Computed values

Compound & Symmetry & Theory & Molar heat capacity at constant volume at 50 K [J/(mol K)] & Molar heat capacity at constant volume at 100 K [J/(mol K)] & Molar heat capacity at constant volume at 200 K [J/(mol K)] & Molar heat capacity at constant volume at 298 K [J/(mol K)] & Molar heat capacity at constant volume at 600 K [J/(mol K)] & Molar heat capacity at constant volume at 1000 K [J/(mol K)] \\
\hline
triclinic Cu3NiF6 & P-1 & r2SCAN+U & 61 & 122 & 190 & 218 & 241 & 246 \\
rhombohedral Bi2MgTiO6 (bismuth magnesium titanate) & R3 & r2SCAN & 40 & 87 & 163 & 200 & 235 & 244 \\
orthorhombic VCr2C & Cmcm & r2SCAN & 5.6 & 29.2 & 64.0 & 79.6 & 94.0 & 97.6 \\
monoclinic C4H3KN2O4 & C2/c & r2SCAN+rVV10 & 46 & 88 & 136 & 172 & 249 & 295 \\
monoclinic NaC2O2 & P21/c & r2SCAN & 15.5 & 39.0 & 63.0 & 77.0 & 101.0 & 113.5 \\
triclinic Tl2CN2 (thallium cyanamide) & P-1 & r2SCAN+rVV10 & 46.5 & 69.5 & 87.5 & 96.5 & 110.0 & 117.5 \\
triclinic FrSbBrF3 & P-1 & r2SCAN & 69.6 & 100.2 & 125.4 & 136.2 & 145.8 & 148.2 \\
triclinic MgZr(PO4)2·4H2O & P-1 & r2SCAN & 46 & 130 & 254 & 331 & 446 & 506 \\